Simulation summary

| compound | symmetry | functional | average imaginary part of the interband relative permittivity (800–2500 nm) |
|---|---|---|---|
| Y2ZnGa5 | I4mm | r²SCAN | 48 |